When F1 Ga1 O4 S1 (No. 15) is calculated with r2SCAN meta-GGA, the constant-volume heat capacity at 50 K is 16.1 J/(mol K), the constant-volume heat capacity at 100 K is 46.9 J/(mol K), the constant-volume heat capacity at 200 K is 90.3 J/(mol K), the constant-volume heat capacity at 298 K is 115.5 J/(mol K), the constant-volume heat capacity at 600 K is 150.5 J/(mol K) and the constant-volume heat capacity at 1000 K is 164.5 J/(mol K).
We ran r2SCAN meta-GGA on Y4C7 (yttrium carbide) (No. 14) and found that its constant-volume heat capacity at 50 K is 31 J/(mol K), its constant-volume heat capacity at 100 K is 88 J/(mol K), its constant-volume heat capacity at 200 K is 162 J/(mol K), its constant-volume heat capacity at 298 K is 197 J/(mol K), its constant-volume heat capacity at 600 K is 241 J/(mol K) and its constant-volume heat capacity at 1000 K is 260 J/(mol K).
We ran r2SCAN+U on Ca4FeO5 (C2/m) and found that its constant-volume heat capacity at 50 K is 21 J/(mol K), its constant-volume heat capacity at 100 K is 85 J/(mol K), its constant-volume heat capacity at 200 K is 173 J/(mol K), its constant-volume heat capacity at 298 K is 209 J/(mol K), its constant-volume heat capacity at 600 K is 238 J/(mol K) and its constant-volume heat capacity at 1000 K is 245 J/(mol K).
When B3 F12 La1 (No. 176) is calculated with r2SCAN meta-GGA, the constant-volume heat capacity at 50 K is 80 J/(mol K), the constant-volume heat capacity at 100 K is 147 J/(mol K), the constant-volume heat capacity at 200 K is 226 J/(mol K), the constant-volume heat capacity at 298 K is 277 J/(mol K), the constant-volume heat capacity at 600 K is 350 J/(mol K) and the constant-volume heat capacity at 1000 K is 379 J/(mol K).